Computed values

compound & space group & system & functional & remark & result \\
\hline
ZrTiAg & - & (100)-oriented slab, ca. 9 Å thick, outermost silver exchanged for mercury & DFT-LDA & - & computed electronic band gap 0.00 eV \\
NbRu$_{4}$Sn$_{3}$ & I4/mmm & - & r²SCAN & metallic, and in good metals electrons carry most of the heat & K/G 2.76; speed of longitudinal sound waves 5.35 km/s; shear wave velocity 2.65 km/s; Debye sound velocity v$_{D}$ 2.97 km/s; T$_{D}$ 349 K; κ$_{ph}$,min 0.92 W m⁻¹ K⁻¹ \\
NiPTe & Pmn21 & - & r²SCAN & - & ρ × λ (worst axis) 14.4 ×10⁻¹⁶ Ω m² \\
MoSb2O6 & P-1 & 121Sb Mössbauer spectrum & r²SCAN & - & average Mössbauer isomer shift (IS) referenced to InSb -4.79 mm/s \\